| Compound | Symmetry | Theory | σ$_{abs}$/V for a small spherical nanoparticle in water at λ = 400–700 nm [μm²/μm³] | σ$_{abs}$/V for a small spherical nanoparticle in water at λ = 700–1350 nm [μm²/μm³] |
|---|---|---|---|---|
| La$_{2}$IrGa$_{7}$ | P-4m2, tetragonal | r²SCAN | 13 | 3.8 |
| Sr2CaN | Immm | r²SCAN+rVV10 | 22 | 20 |
| HfPdSi | P-62m, hexagonal | r²SCAN | 13 | 5.0 |
| La$_{4}$ReBr$_{5}$ | C2/m, monoclinic | r²SCAN+rVV10 | 11 | 2.3 |
| WC-type VN | - | r²SCAN | 5.9 | 2.1 |
| Mg$_{2}$Ag$_{9}$In | P4/mmm, tetragonal | r²SCAN | 25 | 0.73 |
| Ta$_{10}$Al$_{6}$B | P-31m, trigonal | r²SCAN | 13 | 4.4 |
| MgHf3Ir4 | R-3m | r²SCAN | 14 | 7.6 |
| Ca$_{2}$Ni$_{3}$RhGe$_{4}$ | P-4m2, tetragonal | r²SCAN | 25 | 4.7 |
| 1T-Ta$_{2}$CS$_{2}$ | P-3m1, trigonal | r²SCAN+rVV10 | 13 | 12 |
| ScNi$_{3}$ | P6$_{3}$/mmc, hexagonal | r²SCAN | 14 | 3.1 |
| Pt$_{3}$Ag$_{2}$ | I4/mmm, tetragonal | r²SCAN | 16 | 3.3 |
| Li2Nd2Ge3 | Cmcm | r²SCAN | 12 | 5.6 |
| Ca$_{4}$SnSb | P4/mmm, tetragonal | r²SCAN | 9.7 | 3.1 |
| CaRhB$_{4}$ | Cmmm, orthorhombic | r²SCAN | 11 | 4.1 |
| Zr$_{4}$NbAl$_{3}$ | P4/mmm, tetragonal | r²SCAN | 12 | 3.3 |
| Ti4WIr5 | P4/mmm | r²SCAN | 7.4 | 5.9 |
| Y$_{4}$RhAl$_{12}$ | Im-3m, cubic | r²SCAN | 12 | 4.8 |
| BaZn$_{3}$As$_{3}$ | Pm-3n, cubic | r²SCAN | 5.1 | 13 |
| TaRh$_{6}$Pt$_{2}$ | C2/m, monoclinic | r²SCAN | 9.1 | 2.2 |
| Y2Ni4ZnAs3 | P-4m2 | r²SCAN | 19 | 8.1 |
| Sr$_{2}$Mg$_{2}$Pd | C2/c, monoclinic | r²SCAN | 40 | 5.1 |
| Sr$_{3}$YMg$_{4}$ | P4/mmm, tetragonal | r²SCAN | 30 | 9.4 |
| ScCoGa2 | Pnma | r²SCAN | 15 | 5.2 |
| Ca$_{3}$MgRh | C2/m, monoclinic | r²SCAN | 41 | 6.9 |
| Sc$_{6}$Ga$_{2}$Al | Immm, orthorhombic | r²SCAN | 22 | 4.8 |
| Y$_{3}$As$_{2}$S | Immm, orthorhombic | r²SCAN | 8.7 | 20 |
| Sr$_{3}$Mg$_{2}$In$_{9}$ | Immm, orthorhombic | r²SCAN | 11 | 4.6 |
| pentlandite Co$_{8}$FeS$_{8}$ | - | r²SCAN | 11 | 4.3 |
| Y$_{3}$AuC | Pnma, orthorhombic | r²SCAN | 21 | 7.4 |
| hcp Tm | P63/mmc | r²SCAN | 16 | 6.0 |
| NiIr3 | Cmmm | r²SCAN | 8.9 | 2.1 |